SbO₅S (space group P-1, triclinic) was studied in r²SCAN, where its nearest neighbours (S–O) equals 1.45 Å and its nearest neighbours (Sb–O) equals 1.86 Å.
C₁₈H₄₈GeSi₄ (space group R3, rhombohedral) was studied in r2SCAN+rVV10 shifted to the HSE06 gap, where its refractive index at long wavelengths equals 1.68, its electronic permittivity equals 2.81, its refractive index at 589 nm equals 1.70, its birefringence at long wavelengths equals 0.003, its birefringence at 589 nm equals 0.005 and its Abbe number equals 36.